[r2SCAN+rVV10] Rb2ScPaS4 in P2/m: N(EF) including spin-orbit coupling = 0.45 per eV per atom
[r2SCAN+rVV10] Zr2Ti2CrN5 in I4/mmm, (110) surface, 4.4 Å film: total magnetic moment per atom = 0.34 μ_B/atom
[DFT (LDA)] InAgSb in Ima2, no. 46: enthalpy of formation = 0.03 eV/atom
[r2SCAN+rVV10] AgSiTe2 in P4/nmm, no. 129: theoretical density = 6.70 g/cm3, signed distance to the hull of all other phases (positive above) = 175 meV/atom, cohesive energy = 3.16 eV/atom, DOS at the Fermi level = 0.42 per eV per atom
[ensemble Monte Carlo (on r2SCAN's valleys corrected by HSE06)] Li2GeSe3 in Imm2, no. 44, bands: hse06, direction: fastest, kelvin: 300, field: 100, length: 50 (remark: with couplings borrowed from higher states): electron vd (100 kV/cm) = 1.09 10⁷ cm/s, average electron energy at 100 kV/cm = 0.075 eV, transient electron drift velocity averaged over the initial 50 nm at 100 kV/cm = 1.06 10⁷ cm/s, electron mobility parallel to the electric field (Monte Carlo) = 160 cm2/V·s
[DFT-r2SCAN] Pu2CaK3O9 in P-3m1, no. 164: effective DOS Nv (T = 300 K) = 1.9e+20 cm^-3, VB1–VB2 splitting in the spin channel of the VBM = 0.88 eV, energy distance to the opposite-spin VBM = 1.14 eV
[DFT-r2SCAN] CuScW2O8 in P-1: electric field gradient Vzz at Cu = -9.02 ×10²¹ V/m², η of the EFG at Cu = 0.23, Cu quadrupolar coupling magnitude = 48.0 MHz, highest nuclear quadrupole resonance frequency of copper = 24.2 MHz, electric field gradient Vzz at Sc = -3.00 ×10²¹ V/m², η of the EFG at Sc = 0.98
[DFT-r2SCAN] SnZnAg6Ba2 in R-3m, no. 166: σ_abs/V for a small spherical nanoparticle in water at λ = 400–700 nm = 28 μm²/μm³, σ_abs/V for a small spherical nanoparticle in water at λ = 700–1350 nm = 5.8 μm²/μm³
[DFT-r2SCAN] AlRhLu in Pnma, no. 62: phonon energy at which the cumulative resistivity at 77 K reaches 50% of its total = 10 meV
[r2SCAN+rVV10] amorphous Ge50As17Se24Te9 (remark: a learned potential made the glass): electronic contribution to the dielectric constant = 15.8, zero-frequency dielectric constant = 26.5
[r2SCAN+U+rVV10] Mn2Rb3Cl7 in I4/mmm, no. 139: root-mean-square displacement of Rb along one axis at 298 K = 0.162 Å, root-mean-square displacement of Mn along one axis at 298 K = 0.112 Å, root-mean-square displacement of Cl along one axis at 298 K = 0.157 Å
[r2SCAN+rVV10] In2Mg2RbCl7 in C2/m, no. 12: electron DOS mass mde = 2.6 m_0, effective conduction band density of states (300 K) = 1.1e+20 cm^-3, energy separation to the next conduction band = 0.07 eV, mh = 1.8 m_0, valence-band density-of-states effective mass = 3.9 m_0, effective DOS Nv (T = 300 K) = 1.9e+20 cm^-3
[r2SCAN+rVV10] GaBiTe in Pm, no. 6, at a temperature of 600 K: κ_lat = 1.2 W/(m·K), lattice thermal conductivity without isotope scattering = 1.2 W/(m·K), lattice contribution to the thermal conductivity with 100 nm grains = 0.92 W/(m·K), lattice thermal diffusivity = 1.0 mm²/s, isochoric heat capacity Cv = 1.18 MJ/(m³ K), anharmonic linewidth/frequency (heat-capacity-weighted, %) = 2.4
[DFT-r2SCAN] Zr3N4 in Pnma: theoretical density = 6.30 g/cm3, signed distance to the hull of all other phases (positive above) = -28 meV/atom, cohesive energy = 6.98 eV/atom; vs measured: Zr3N4 (phase not stated): density = 5.9 g/cm³
[r2SCAN+rVV10 shifted to the HSE06 gap] BiSb3Te6 in Cm, no. 8: calculated E_onset − Eg = 0.20 eV, photon energy hν at the 10 per micron onset of direct absorption = 1.02 eV, direct-transition absorption coefficient α(589 nm) = 120 per μm, ideal solar conversion efficiency of a 0.5 micron thick PV cell without phonon-assisted absorption = 14.1 %
[DFT-r2SCAN] Sr5Co2N4 in P4/ncc: elastic constant C11 = 90.4 GPa, elastic constant C12 = 40.8 GPa, elastic constant C13 = 38.2 GPa, elastic constant C33 = 109 GPa, elastic constant C44 = 26.7 GPa, elastic constant C66 = 31.9 GPa
[DFT-r2SCAN] Ti2HfN3 (11-2) surface in C2/m, no. 12: WF = 2.40 eV
[DFT-r2SCAN] Al3NbZr4 in I4/mcm, no. 140: Zr 4d electron count per atom (filled states) = 3.1, occupied Zr 4d band centre relative to EF = -1.44 eV, Nb 4d electron count per atom (filled states) = 4.3, occupied Nb 4d band centre relative to EF = -1.70 eV, Al 3p electron count per atom (filled states) = 2.3, occupied Al 3p band centre relative to EF = -2.02 eV
[r2SCAN+rVV10] C7H8N2O3S in P-1, no. 2: mean C Bader volume = 7.8 Å³, mean H Bader volume = 4.9 Å³, mean O Bader volume = 15.8 Å³, mean N Bader volume = 16.3 Å³, mean S Bader volume = 22.0 Å³
[PBEsol+SOC] SnMn3 (10-10) surface in P63/mmc, no. 194, 4.6 Å thin film (remark: doubtful): WF = 4.45 eV
[DFT-HSE06] HgLiNaO2 in P4/nmm, no. 129: calculated minimum direct band gap = 3.96 eV
[DFT-r2SCAN] Al2Ga2P3As in P3m1, no. 156, fixed Ga2Al2P3Sb cell: lowest ω_opt(Γ) (< 0 if imaginary) = 61.54 cm^-1
[r2SCAN+rVV10 with HSE06 band edges] cubic VN(100) contact on orthorhombic As2O5(100) (remark: this method failed a lab check: a barrier's change between two metals on one substrate): n-type SBH = 0.27 eV, p-type SBH = 3.52 eV
[r2SCAN+rVV10 with HSE06 band edges] silicon(IV) selenide (SiSe2) in P21/c, no. 14, bromine atom occupying a selenium lattice site (BrSe), lattice site 4e (0.49, 0.19, 0.73), growth environment where the defect forms most readily: defect formation energy E^f for a mid-gap Fermi level = 1.33 eV
[r2SCAN+rVV10] cubic potassium hexachlororhenate(IV): calculated minimum direct band gap = 1.92 eV, calculated band gap with SOC = 1.64 eV
[DFT-r2SCAN] CsNa(BH4)2 in R-3m: calculated minimum direct band gap = 6.20 eV
[DFT-r2SCAN] AuPt3Th4 in Imm2, no. 44: free-carrier plasma energy without interband screening = 4.28 eV, smallest eigenvalue of the unscreened plasma frequency tensor = 3.85 eV, lowest plasmon energy ħω_pl = 13.74 eV, Q_LSP (−ε′/ε″) at 633 nm = 0.35, solar absorptance αs (opaque) = 40 %, visible light transmission (VLT) through a 10 nm film = 32 %
[r2SCAN+rVV10] UY3Rb4Te8 in R-3m, no. 166: electric field gradient Vzz at Y = -0.41 ×10²¹ V/m², η of the EFG at Y = 0.97
[r2SCAN with HSE06 band edges] thortveitite (Sc2Si2O7) in C2/m, Al on Si's site: number of unpaired electrons (q = +1) = 0.00, number of unpaired electrons (q = 0) = 1, number of unpaired electrons (q = -1) = 0.00
[DFT-HSE06] ZnO in F-43m, H substituting for O, 1 in 16: calculated widest DOS gap near the Fermi level EF = 2.786 eV, calculated gap between the highest occupied and lowest unoccupied levels = 0.000 eV; vs measured: undoped ZnO (zinc blende, F-43m): band gap = 3.27 eV
[r2SCAN + spin-orbit coupling] TiGa2O5 in P21, no. 4, valence-band holes: S (600 K, doping 1e+18 cm⁻³) = 726 μV K⁻¹, S (600 K, doping 1e+19 cm⁻³) = 528 μV K⁻¹, S (600 K, doping 1e+20 cm⁻³) = 333 μV K⁻¹, S (600 K, doping 1e+21 cm⁻³) = 162 μV K⁻¹
[DFT-PBEsol] Cu2NiMn (100) surface in I4/mmm, no. 139, 5.3 Å thin film: total magnetic moment per atom = 1.12 μ_B/atom